{"compound": "tetragonal Ni2CsTe2", "space_group": "#139", "method": "r²SCAN", "maximum local moment m_max [μB]": 0.53, "magnetization [T]": 0.00, "unsigned degree of spin polarisation at EF [%]": 0.0, "energy gain of the FM state over the most stable alternative spin configuration [meV per magnetic atom]": -9}
{"compound": "monoclinic AlMn6YO9", "space_group": "#8", "method": "r2SCAN+U", "maximum local moment m_max [μB]": 4.03, "magnetization [T]": 0.00, "energy gain of the FM state over the most stable alternative spin configuration [meV per magnetic atom]": -144}
{"compound": "rhombohedral Al2ScTe4", "space_group": "#166", "method": "r2SCAN+rVV10", "maximum local moment m_max [μB]": 0.05, "magnetization [T]": 0.01, "unsigned degree of spin polarisation at EF [%]": 10}
{"compound": "GdScWO6", "space_group": "P321", "method": "PBE0", "maximum local moment m_max [μB]": 6.86, "magnetization [T]": 0.71, "energy gain of the FM state over the most stable alternative spin configuration [meV per magnetic atom]": 0.0}
{"compound": "orthorhombic PdCoO4", "space_group": "#43", "method": "r²SCAN", "maximum local moment m_max [μB]": 0.55, "magnetization [T]": 0.21, "unsigned degree of spin polarisation at EF [%]": 100, "energy gain of the FM state over the most stable alternative spin configuration [meV per magnetic atom]": 21}
{"compound": "orthorhombic CmRu2C2", "space_group": "#70", "method": "r²SCAN", "maximum local moment m_max [μB]": 6.69, "magnetization [T]": 0.00, "unsigned degree of spin polarisation at EF [%]": 0.0, "energy gain of the FM state over the most stable alternative spin configuration [meV per magnetic atom]": -5}
{"compound": "PbMnTeO6", "space_group": "P312", "method": "r2SCAN+rVV10", "maximum local moment m_max [μB]": 2.49, "magnetization [T]": 0.00, "energy gain of the FM state over the most stable alternative spin configuration [meV per magnetic atom]": -7}
{"compound": "NiMnO3", "space_group": "R3c", "expt.": "NiMnO3 (R-3): ordered moment 2.2 μB (for Mn, neutron diffraction); NiMnO3 (ilmenite, R-3): saturation magnetisation 0.126 T (298 K)", "method": "r2SCAN+U", "maximum local moment m_max [μB]": 2.62, "magnetization [T]": 0.25, "energy gain of the FM state over the most stable alternative spin configuration [meV per magnetic atom]": -33.3}
{"compound": "monoclinic FeLiK2O4", "space_group": "#5", "method": "r²SCAN", "maximum local moment m_max [μB]": 2.07, "magnetization [T]": 0.00, "energy gain of the FM state over the most stable alternative spin configuration [meV per magnetic atom]": -5}
{"compound": "orthorhombic OsOCl2", "space_group": "#71", "method": "r²SCAN", "maximum local moment m_max [μB]": 0.38, "magnetization [T]": 0.00, "energy gain of the FM state over the most stable alternative spin configuration [meV per magnetic atom]": -39}
{"compound": "monoclinic RuYPb2O6", "space_group": "#12", "method": "r²SCAN", "maximum local moment m_max [μB]": 1.49, "magnetization [T]": 0.00, "energy gain of the FM state over the most stable alternative spin configuration [meV per magnetic atom]": -67}
{"compound": "tetragonal Ni4EuB4", "space_group": "#86", "method": "GGA-PBE", "maximum local moment m_max [μB]": 6.50, "magnetization [T]": 0.00, "unsigned degree of spin polarisation at EF [%]": 0.0, "energy gain of the FM state over the most stable alternative spin configuration [meV per magnetic atom]": -2}
{"compound": "tetragonal BeFe2Si", "space_group": "#123", "method": "r²SCAN", "maximum local moment m_max [μB]": 1.56, "magnetization [T]": 0.00, "unsigned degree of spin polarisation at EF [%]": 0.0, "energy gain of the FM state over the most stable alternative spin configuration [meV per magnetic atom]": -44}
{"compound": "monoclinic MnCuGd2O6", "space_group": "#14", "method": "r²SCAN", "maximum local moment m_max [μB]": 6.86, "magnetization [T]": 0.00}
{"compound": "tetragonal Fe3Sr2O6Te", "space_group": "#139", "method": "r²SCAN", "maximum local moment m_max [μB]": 3.47, "magnetization [T]": 0.00, "energy gain of the FM state over the most stable alternative spin configuration [meV per magnetic atom]": -479}
{"compound": "tetragonal U2BC2", "space_group": "#139", "method": "r²SCAN", "maximum local moment m_max [μB]": 0.39, "magnetization [T]": 0.00, "unsigned degree of spin polarisation at EF [%]": 0.0, "energy gain of the FM state over the most stable alternative spin configuration [meV per magnetic atom]": -36.1}